DFT results

| crystal | space group | functional | result |
|---|---|---|---|
| Pt5Pb | Cmmm | PET-OMat-S (machine-learned potential) | unit-cell volume 202.8 Å³; number of atoms in the cell 12 |
| NaAlS2 | P-4m2 | r2SCAN | unit cell volume (Z = 1) 90.67 Å³ |
| Tl2Cu3Pd2PtO8 | C2/c | r²SCAN+rVV10 | unit cell volume (64 atoms) 840.3 Å³ |
| KGeNO | Pmmn | MACE-MPA-0 (machine-learned potential) | volume of the unit cell 106.0 Å³; number of atoms in the cell 8 |
| PbHfS3 | R-3 | r2SCAN | unit cell volume (hexagonal axes) 755.2 Å³; number of formula units Z 6; volume per atom 25.17 Å³ |
| Ag3PbBr2F6 | C2/m | r2SCAN | cell volume V (Z = 2) 444.0 Å³ |
| Pb3ZnTi3Ge2O14 | P321 | r2SCAN | unit cell volume (Z = 1) 316.7 Å³ |
| Ti2NbAu | Fm-3m | optB86b-vdW | unit cell volume 263.3 Å³; number of formula units Z 4 |
| Mn4Ru8SbAs3 | Pm-3m | PET-OMat-S (machine-learned potential) | unit cell volume 226.2 Å³; number of atoms in the cell 16; volume per atom 14.14 Å³ |
| BaSnO3 | R-3 | SevenNet-l3i5+D3(BJ) (machine-learned potential) | unit cell volume (hexagonal axes) 495.2 Å³; number of atoms in the cell 30 |
| hexagonal WC | P-6m2 | SevenNet-0 (machine-learned potential) | volume of the unit cell (2 atoms) 21.15 Å³ |
| Ti2CSe | R3m | r2SCAN | unit cell volume (hexagonal axes, 12 atoms) 160.9 Å³; volume per atom 13.41 Å³ |
| Cs2PdS2 | Immm | WC | conventional cell volume (Z = 2) 280.4 Å³ |
| B2 NiAl | - | LDA | unit-cell volume (Z = 1) 22.84 Å³ |
| Ni2CuAl | I-4m2 | PBEsol | unit cell volume 89.89 Å³; number of formula units Z 2 |
| Li4AgAlSn2 | C2/m | PBEsol | unit cell volume (Z = 2) 303.2 Å³ |